At the HSE06, as a correction to r²SCAN+rVV10 level, the (10$\bar{1}$) face of Ba$_{2}$SiTe$_{4}$ [P2$_{1}$/m] shows a surface ionisation energy by HSE06 of 4.36 eV and a surface electron affinity by HSE06 at the most stable face of 2.59 eV.
According to HSE06, as a correction to r²SCAN+rVV10, the (001) face of CdCu$_{2}$SiTeSe$_{3}$ [Cm] (remark: from the mean of two faces 0.3 eV apart) has a surface ionisation energy by HSE06 of 5.20 eV and a surface electron affinity by HSE06 at the most stable face of 3.78 eV.
According to HSE06, as a correction to r²SCAN+rVV10, the (20$\bar{1}$) face of Cr$_{3}$TlS$_{5}$ [C2/m] (remark: about 0.5 eV more on a face of like energy) has a surface ionisation energy by HSE06 of 5.33 eV and a surface electron affinity by HSE06 of 3.71 eV.
At the HSE06, as a correction to r²SCAN+rVV10 level, the (011) face of PdK$_{2}$Te$_{2}$ [Immm] shows a surface ionisation energy by HSE06 of 3.67 eV and a surface electron affinity by HSE06 at the most stable face of 2.76 eV.